First-principles data

TaNi4Cu in F-43m by MACE-MPA-0 (machine-learned potential) => unit-cell volume (24 atoms) 292.9 Å³
KScTeS in C2/m by r2SCAN meta-GGA => volume of the unit cell (16 atoms) 454.1 Å³
D022 Pd3In by r2SCAN meta-GGA => unit-cell volume 127.9 Å³, number of formula units Z 2
MgZn2O3 in I-4m2 by TM => volume of the unit cell (Z = 2) 143.3 Å³, volume per atom 11.94 Å³
Hf3TiO8 in Amm2 by MACE-MPA-0 (machine-learned potential) => unit cell volume 264.5 Å³, number of atoms in the cell 24
Hf3HgB4 in P-6m2 by r2SCAN meta-GGA => cell volume V (16 atoms) 203.5 Å³
CaRhNiSi2 in I-4m2 by SevenNet-l3i5 (machine-learned potential) => volume of the unit cell (10 atoms) 162.4 Å³, volume per atom 16.24 Å³
VS2 in P-3m1 by r2SCAN+rVV10 => unit cell volume 51.30 Å³, number of atoms in the cell 3
Ti3ZnAl2 in Cmmm by PET-OMAD-S (machine-learned potential) => conventional cell volume 185.3 Å³, number of formula units Z 2
WTiO4 in Cmmm by GGA-PBE => volume of the unit cell (12 atoms) 132.1 Å³
C15 SrRh2 by GGA-PBE => unit cell volume 467.5 Å³, number of atoms in the cell 24
Cu3Au-type MnNi3 by SevenNet-l3i5 (machine-learned potential) => volume of the unit cell 45.16 Å³, number of atoms in the cell 4
SrCa2Te3 in Immm by r2SCAN meta-GGA => unit cell volume 410.7 Å³, number of formula units Z 2, volume per atom 34.22 Å³
Ta5Ti3 in Im-3m by EAM (force field) => unit cell volume (Z = 2) 286.2 Å³
RbBiS2 in R-3m by PET-OMat-S (machine-learned potential) => volume of the conventional unit cell (hexagonal axes, 12 atoms) 352.8 Å³
InB3N3Sb in Pmm2 by vdW-DF-C09 => unit cell volume (8 atoms) 149.8 Å³
ZrRhNiIn in F-43m by MACE-MPA-0 (machine-learned potential) => unit cell volume 269.4 Å³, number of atoms in the cell 16
MgAl3GeN5 in Cmc21 by HSEsol => unit cell volume 428.8 Å³, number of atoms in the cell 40, volume per atom 10.72 Å³
Sr4V2O4(Se2O5)(SeO3)4 in Fdd2 by optB88-vdW => unit cell volume (264 atoms) 3931 Å³
YCrF7 in P21 by PBE+U => unit cell volume 261.4 Å³, number of atoms in the cell 18
Cu3Mn in R-3m by HSE06 hybrid DFT (remark: not the ground state) => cell volume V (hexagonal axes) 159.1 Å³, number of formula units Z 3
Au2Cu8Ge in C2/m by GGA-PBEsol => volume of the unit cell (22 atoms) 295.0 Å³, volume per atom 13.41 Å³
K2TiH6 in P-62m by WC => unit-cell volume (Z = 1) 99.98 Å³, volume per atom 11.11 Å³
Be3ZnSe4 in P-43m by GFN1-xTB (tight binding) => volume of the conventional unit cell 149.6 Å³, number of atoms in the cell 8